Calculated properties

Sc₂Pt₃Bi intermetallic in P4/mmm, #123
functional: DFT (r2SCAN)
volume of the unit cell (6 atoms): 114.7 Å³
volume per atom: 19.11 Å³

SrLaCrO₄ (strontium lanthanum chromium oxide) in I4mm, #107
functional: r2SCAN+U
unit-cell volume (14 atoms): 186.1 Å³

AgCu₂Cl₃ (silver copper chloride) in I4̄m2, #119
functional: GFN1-xTB (tight binding)
conventional cell volume: 273.5 Å³
number of atoms in the cell: 12
volume per atom: 22.79 Å³

Ir₄CuAl₃ intermetallic in P4/mmm, #123
functional: DFT (r2SCAN)
unit-cell volume (Z = 1): 106.2 Å³

CuSe (copper selenide) in P4₂/mmc, #131
functional: optB88-vdW
unit cell volume (Z = 2): 85.15 Å³

CsScHf₃N₅ (cesium scandium hafnium nitride) in C2/m, #12
functional: r2SCAN+rVV10
cell volume V: 1441 Å³
number of atoms in the cell: 80
volume per atom: 18.01 Å³

SrPdAl5 in P4/mmm
functional: DFT (r2SCAN)
cell volume V: 136.6 Å³
number of atoms in the cell: 7

ZnRh2SiS6 in R-3m
functional: r2SCAN+rVV10
volume of the unit cell (hexagonal axes, Z = 3): 518.7 Å³

MgPdZn₂ intermetallic in I4/mmm, #139
functional: DFT (r2SCAN)
unit cell volume: 118.1 Å³
number of atoms in the cell: 8

CoGe (cobalt germanide) in P6̄2m, #189
functional: DFT-PBEsol
unit-cell volume (Z = 3): 80.34 Å³

Mg₂Cd₆S₃Se₅ in Cm, #8
functional: DFT-PBE
unit cell volume: 884.4 Å³
number of formula units Z: 2

Ta₂GaN (tantalum gallium nitride) in P6₃/mmc, #194
functional: DFT (r2SCAN)
unit cell volume (Z = 2): 108.9 Å³